Sc2SiTe (space group R-3m), (10-14) surface | the study of adsorption in BEEF-vdW (on RPBE's structures) | σ_BEEF-vdW(ΔE_ads(O)): 0.32 eV
tetragonal Fe₃Co₄Ge(112) surface (space group P4/mmm) | the study of adsorption in BEEF-vdW (on RPBE's structures) | σ_BEEF-vdW(ΔE_ads(O)): 0.23 eV